{"compound": "RaBiO(BO3)", "space_group": "Pnma, orthorhombic", "method": "r2SCAN", "occupation n_2p per O atom": 5.0, "O 2p-band center vs. VBM (occupied states) [eV]": -2.09}
{"compound": "CaSi in contact with Si(110), with Pt segregation", "method": "r2SCAN", "areal energy density of the interface [J m⁻²]": 0.16}
{"compound": "Pd5CuAu4", "space_group": "P4/mmm, tetragonal", "method": "r2SCAN", "CIELAB lightness L*": 81, "a* coordinate in CIELAB color space": 1, "b* value": 6, "chroma (C*_ab)": 6}
{"compound": "MgCdSi2P4", "space_group": "I-4, tetragonal", "system": "C substituting for P, in the growth that favours it most", "method": "r²SCAN with HSE06 band edges", "remark": "further charges may be stable", "defect formation energy at the valence band maximum (q = 0) [eV]": 2.88, "defect formation energy at the valence band maximum (q = -1) [eV]": 3.16}
{"compound": "Zr6NbAu5", "space_group": "Cmmm, orthorhombic", "method": "r2SCAN", "ε_2^inter(0.5 eV)": 104, "ε_2^inter(0.75 eV)": 49, "ε_2^inter(1 eV)": 35, "ε_2^inter(1.25 eV)": 33, "ε_2^inter(1.5 eV)": 24, "ε_2^inter(2 eV)": 16}
{"compound": "Bi3O4Cl", "space_group": "C2/c, monoclinic", "method": "r²SCAN+D4", "E_f [eV per atom]": -1.4}
{"compound": "LuZrN2", "space_group": "P4/mmm, tetragonal", "method": "r2SCAN", "elastic stiffness coefficient c13 [GPa]": 97.70, "elastic stiffness coefficient c33 [GPa]": 484.9, "elastic stiffness coefficient c44 [GPa]": 159.0, "VRH Poisson's ratio": 0.201, "v_L (polycrystal) [km s⁻¹]": 6.835, "polycrystalline transverse sound velocity [km s⁻¹]": 4.182}
{"compound": "NbV5C3", "space_group": "C2/m, monoclinic", "method": "r²SCAN+DMFT at 600 K with a fixed double counting, paramagnetic", "band gap of the paramagnetic state from DMFT [eV]": 0.0, "effective mass enhancement from dynamical mean-field theory": 1.23, "Sommerfeld coefficient γ per formula unit from DMFT [mJ/(mol K²)]": 16.0, "maximum DMFT instantaneous local moment √⟨m_z²⟩ [μB]": 1.81, "largest long-lived local moment along one axis in paramagnetic DMFT [μB]": 0.18}
{"compound": "Hf2Mn3Al", "space_group": "P63/mmc, hexagonal", "method": "r2SCAN", "density of states at the Fermi energy [per eV per atom]": 0.65}
{"compound": "TiNbRu2", "space_group": "Fm-3m", "method": "r2SCAN", "ε_2^inter(0.5 eV)": 73, "ε_2^inter(0.75 eV)": 37, "ε_2^inter(1 eV)": 25, "ε_2^inter(1.25 eV)": 22, "ε_2^inter(1.5 eV)": 20, "ε_2^inter(2 eV)": 26}
{"compound": "MgZrRhGa", "space_group": "F-43m, cubic", "method": "r2SCAN", "mean Bader atomic volume of magnesium [Å3]": 5.5, "mean Bader atomic volume of zirconium [Å3]": 14.6, "mean Bader atomic volume of rhodium [Å3]": 26.3, "mean Bader atomic volume of gallium [Å3]": 21.6}
{"compound": "Cs6AuH5", "space_group": "C2/m, monoclinic", "method": "r²SCAN+rVV10", "energy above hull (E_hull) [meV atom⁻¹]": 37, "energy of cohesion [eV per atom]": 1.95, "ρ [g/cm3]": 4.11, "DFT+SOC formation energy [eV per atom]": -0.257}
{"compound": "hexagonal Co(0001)/Li2CeN2(0001)", "method": "r²SCAN+rVV10 with HSE06 band edges", "remark": "this method failed a lab check: a barrier's change between two metals on one substrate", "n-type barrier height [eV]": 2.23, "p-type barrier height [eV]": 0.447}
{"compound": "CoPd3", "space_group": "P4/mmm, tetragonal", "system": "-1% biaxial strain in the (001) plane", "method": "MEAM (force field)", "lowest zone-centre optic mode frequency (negative when imaginary) [1/cm]": 102.2}
{"compound": "Zr3O3N2", "space_group": "Cm, monoclinic", "system": "Al substituting for Zr, site 2a at 0.72 0 0.87", "method": "r²SCAN with HSE06 band edges", "remark": "further charges may be stable", "FWHM at 300 K of the luminescence from electron capture by a centre of charge 0 [eV]": 0.60}
{"compound": "chalcopyrite CuBSe2", "system": "-4.5% biaxial strain in the (100) plane", "method": "PBEsol", "mean atomic volume [Å^3/atom]": 16}
{"compound": "Dy3CuSnSe7", "space_group": "P63", "method": "r²SCAN+rVV10", "shear modulus of elasticity [GPa]": 26, "Young's modulus [GPa]": 69}
{"compound": "LaMnOSe2", "space_group": "C2/m, monoclinic", "method": "r2SCAN", "μ_0M_s [T]": 0.48, "spin polarization P at the Fermi energy [%]": 91}
{"compound": "antiferrodistortive SrTiO3", "method": "r2SCAN", "electron-phonon contribution to the band gap temperature coefficient at 300 K (fixed lattice) [meV/K]": 0.23, "electron-phonon zero-point renormalization of the band gap (fixed lattice) [meV]": -370, "constant-volume vibrational band-gap renormalisation at 300 K [meV]": -291}
{"compound": "Ca3Gd4O9", "space_group": "R3", "method": "r2SCAN", "net spin moment [μ_B/atom]": 0.0}
{"compound": "cubic Sc2O3", "system": "O monovacancy", "method": "PBE0", "ε(+1/+2) − E_v [eV]": 3.81, "ε(0/+1) − E_v [eV]": 4.60, "ε(-1/0) − E_v [eV]": 5.85}
{"compound": "ordered inverse spinel MgIn2O4", "space_group": "P4122, tetragonal", "system": "negative charge carriers (e⁻)", "method": "HSE06 with spin–orbit coupling", "maximum PF/τ at 600 K [×10¹⁰ W/(m K² s)]": 5.8, "maximum PF/τ at 900 K [×10¹⁰ W/(m K² s)]": 11}
{"compound": "K4H4TeSSe2", "space_group": "Cm, monoclinic", "method": "HSE06", "mean atomic volume [Å^3/atom]": 27}
{"compound": "SrCuZn2F8", "space_group": "Cmmm", "method": "r2SCAN", "electron effective mass m* [mₑ]": 48.00}